AuIr2Sc4 in R-3m was studied in r2SCAN, where its average Bader volume of Sc equals 11.2 Å³, its average Bader volume of Ir equals 32.8 Å³ and its average Bader volume of Au equals 24.1 Å³.
Within r2SCAN, NaSmSe2O7 in P21/c is found to have an average Bader volume of Na of 8.9 Å³, an average Bader volume of Sm of 14.8 Å³, an average Bader volume of Se of 12.0 Å³ and an average Bader volume of O of 14.9 Å³.
Within r2SCAN, Rh5V4Sb5 in I-4 is found to have an average Bader volume of V of 11.3 Å³, an average Bader volume of Rh of 20.9 Å³ and an average Bader volume of Sb of 23.9 Å³.
AlPd2MgBa2 in Ibam was studied in r2SCAN+rVV10, where its average Bader volume of Ba equals 33.8 Å³, its average Bader volume of Mg equals 7.5 Å³, its average Bader volume of Pd equals 39.7 Å³ and its average Bader volume of Al equals 11.0 Å³.